Computed values

Formula  Symmetry  Theory  Remark  Result
Al3AsTe3  No. 8  r2SCAN+rVV10 and r2SCAN  -  stiffness matrix element C46 6.4 GPa
Au2NiSr6  No. 148  r²SCAN  -  stiffness matrix element C15 -2.6 GPa
V4Ga3Al2  C2/m  r²SCAN  -  stiffness matrix element C44 111 GPa; stiffness matrix element C55 65.4 GPa; stiffness matrix element C66 131 GPa; stiffness matrix element C15 -16.2 GPa; stiffness matrix element C25 -14.1 GPa; stiffness matrix element C35 0.6 GPa
WFeLaCaO6  No. 1  r2SCAN+U  -  stiffness matrix element C44 66.5 GPa; stiffness matrix element C55 54.0 GPa; stiffness matrix element C66 58.3 GPa; stiffness matrix element C14 -2.7 GPa; stiffness matrix element C15 13.0 GPa; stiffness matrix element C16 12.1 GPa
Ga2Zn7Cu2  No. 12  r²SCAN  elastically unstable  stiffness matrix element C44 -4.6 GPa; stiffness matrix element C55 30.5 GPa; stiffness matrix element C66 1.2 GPa; stiffness matrix element C15 -3.9 GPa; stiffness matrix element C25 -8.5 GPa; stiffness matrix element C35 -1.8 GPa
Sn2Ni2Ca  No. 12  r²SCAN  -  stiffness matrix element C46 4.4 GPa
GaMgY  No. 189  r²SCAN  -  stiffness matrix element C11 125 GPa; stiffness matrix element C12 26.8 GPa; stiffness matrix element C13 39.1 GPa; stiffness matrix element C33 120 GPa; stiffness matrix element C44 68.1 GPa
NaBe4SbO7  P63mc  r²SCAN  -  stiffness matrix element C11 377 GPa; stiffness matrix element C12 117 GPa; stiffness matrix element C13 102 GPa; stiffness matrix element C33 392 GPa; stiffness matrix element C44 115 GPa
Ga2ZnTi  No. 123  r²SCAN  -  stiffness matrix element C11 224 GPa; stiffness matrix element C12 60.5 GPa; stiffness matrix element C13 64.5 GPa; stiffness matrix element C33 229 GPa; stiffness matrix element C44 70.9 GPa; stiffness matrix element C66 83.7 GPa
IrRhWV  No. 119  r²SCAN  -  stiffness matrix element C11 415 GPa; stiffness matrix element C12 286 GPa; stiffness matrix element C13 213 GPa; stiffness matrix element C33 522 GPa; stiffness matrix element C44 178 GPa; stiffness matrix element C66 234 GPa
Nb12RhPt3  Pmmm  r²SCAN  -  stiffness matrix element C11 391 GPa; stiffness matrix element C12 127 GPa; stiffness matrix element C13 127 GPa; stiffness matrix element C22 392 GPa; stiffness matrix element C23 128 GPa; stiffness matrix element C33 391 GPa
In3ZnZr2  No. 65  r²SCAN  -  stiffness matrix element C11 163 GPa; stiffness matrix element C12 58.5 GPa; stiffness matrix element C13 74.4 GPa; stiffness matrix element C22 161 GPa; stiffness matrix element C23 60.9 GPa; stiffness matrix element C33 145 GPa
AlSr2  No. 12  r²SCAN  -  stiffness matrix element C44 16.6 GPa; stiffness matrix element C55 12.3 GPa; stiffness matrix element C66 6.8 GPa; stiffness matrix element C15 2.5 GPa; stiffness matrix element C25 -1.7 GPa; stiffness matrix element C35 -1.5 GPa
PdCoSe4  No. 10  r2SCAN+rVV10  -  stiffness matrix element C44 42.0 GPa; stiffness matrix element C55 14.4 GPa; stiffness matrix element C66 27.1 GPa; stiffness matrix element C15 3.7 GPa; stiffness matrix element C25 -3.5 GPa; stiffness matrix element C35 24.0 GPa
Zn3BaGe2  No. 12  r²SCAN  -  stiffness matrix element C11 103 GPa; stiffness matrix element C12 34.1 GPa; stiffness matrix element C13 38.4 GPa; stiffness matrix element C22 93.7 GPa; stiffness matrix element C23 39.6 GPa; stiffness matrix element C33 87.1 GPa
kappa-Mo4Hf9B  -  r²SCAN  -  stiffness matrix element C11 230 GPa; stiffness matrix element C12 108 GPa; stiffness matrix element C13 103 GPa; stiffness matrix element C33 270 GPa; stiffness matrix element C44 71.3 GPa